Simulation summary

We ran r²SCAN+rVV10 on monoclinic C14H18Cl2N2O2Ti (space group Cc, monoclinic) and found that its unit cell volume is 1610 Å³ and its number of formula units Z is 4. When rhombohedral Cs2AgPu3O12 (space group R-3m, rhombohedral) is calculated with r²SCAN+U, the conventional cell volume (hexagonal axes) is 979.0 Å³ and the number of atoms in the cell is 54. When cubic LaGa3 (space group Pm-3m, cubic) is calculated with PET-OMat-S (machine-learned potential), the volume of the unit cell (Z = 1) is 89.81 Å³. We ran r²SCAN on tetragonal CdAlGaTe4 (space group I-4, tetragonal) and found that its cell volume is 461.7 Å³ and its number of atoms in the cell is 14. We ran PET-OMat-S (machine-learned potential) on TiTaCo5Pt (space group Pmm2) and found that its unit cell volume (Z = 1) is 99.24 Å³. When Cs9AuO (space group Cmmm) is calculated with r²SCAN, the unit-cell volume is 1813 Å³ and the number of atoms in the cell is 22. When monoclinic Mn2VO4 (space group C2/m, monoclinic) is calculated with GGA-PBEsol (remark: not the ground state), the cell volume V is 164.7 Å³, the number of atoms in the cell is 14 and the volume per atom is 11.76 Å³. We ran MACE-MPA-0 (machine-learned potential) on trigonal In6AsP2Sb3 (space group P31m, trigonal) and found that its conventional cell volume (12 atoms) is 379.8 Å³. When spinel CdAl2O4 is calculated with r²SCAN, the unit-cell volume is 587.4 Å³ and the number of formula units Z is 8. When HfTiTaN3 (space group P-3m1) is calculated with GGA-PBEsol, the unit-cell volume (Z = 2) is 124.9 Å³. When trigonal Si3C2Sn (space group P3m1, trigonal) is calculated with r²SCAN, the unit-cell volume is 94.74 Å³, the number of atoms in the cell is 6 and the volume per atom is 15.79 Å³. When rhombohedral Cs3Ce3SnSe8 (space group R-3m, rhombohedral) is calculated with r²SCAN+rVV10, the volume of the unit cell (hexagonal axes) is 1602 Å³ and the number of atoms in the cell is 45. We ran r²SCAN on tetragonal CuGaSeTe (space group P4/mmm, tetragonal) and found that its volume of the conventional unit cell is 81.83 Å³, its number of formula units Z is 1 and its volume per atom is 20.46 Å³. We ran r²SCAN on monoclinic Ba3Pd4In2 (space group C2/m, monoclinic) and found that its volume of the unit cell is 493.2 Å³, its number of atoms in the cell is 18 and its volume per atom is 27.40 Å³. We ran r²SCAN on Co2ZrAl (space group Fm-3m) and found that its cell volume (16 atoms) is 224.8 Å³. When MnNiN2 (space group I-42d) is calculated with GGA-PBEsol, the unit-cell volume (Z = 4) is 152.1 Å³. When tetragonal Y5Zn (space group P4/mmm, tetragonal) is calculated with r²SCAN, the unit cell volume is 179.5 Å³ and the number of formula units Z is 1. When marcasite-type CoSe2 is calculated with GGA-PBEsol, the cell volume V (6 atoms) is 98.67 Å³. We ran r²SCAN+rVV10 on monoclinic YCuSnTe3 (space group P2_1/m, monoclinic) and found that its cell volume is 350.0 Å³, its number of formula units Z is 2 and its volume per atom is 29.17 Å³. When ZrTiO4 (space group Pmma) is calculated with rigid-ion Morse (force field), the cell volume V is 155.7 Å³ and the number of atoms in the cell is 12. When monoclinic Cu2ZnHfSe3Te (space group Cm, monoclinic) is calculated with GGA-PBEsol, the unit cell volume (16 atoms) is 353.0 Å³. We ran rMS-RPBEl on HfZr4Al (space group Amm2) and found that its unit cell volume is 262.8 Å³ and its number of formula units Z is 2. When cubic MgGaBi (space group F-43m, cubic) is calculated with WC, the volume of the conventional unit cell is 322.5 Å³, the number of formula units Z is 4 and the volume per atom is 26.87 Å³. When cubic Ga4Si3P3N13 (space group P-43n, cubic) is calculated with r²SCAN, the unit cell volume is 517.0 Å³ and the number of atoms in the cell is 46. When tetragonal NdMn2SnSi (space group I4mm, tetragonal) is calculated with r²SCAN, the volume of the conventional unit cell is 204.4 Å³ and the number of atoms in the cell is 10. When W is calculated with r²SCAN+D4, the unit cell volume (2 atoms) is 31.64 Å³ and the volume per atom is 15.82 Å³. When rhombohedral KLaSSe (space group R3m, rhombohedral) is calculated with MACE-MPA-0 (machine-learned potential), the unit-cell volume (hexagonal axes, 12 atoms) is 374.6 Å³. When tetragonal SrCa2LaNi (space group P4/mmm, tetragonal) is calculated with LDA, the unit-cell volume (5 atoms) is 164.9 Å³. We ran MACE-MPA-0 (machine-learned potential) on tetragonal Sr2Fe2OS2F2 (space group I4/mmm, tetragonal) and found that its cell volume V (18 atoms) is 317.1 Å³. When rhombohedral Sr2Rh3Ga (space group R-3m, rhombohedral) is calculated with r²SCAN, the volume of the unit cell (hexagonal axes) is 344.2 Å³ and the number of formula units Z is 3. When tetragonal CaBiO2Br (space group I4mm, tetragonal) is calculated with optB86b-vdW, the conventional cell volume (10 atoms) is 194.9 Å³. When tetragonal CrNb4V2SiO20 (space group P-4, tetragonal) is calculated with r²SCAN+rVV10, the unit cell volume (28 atoms) is 350.8 Å³.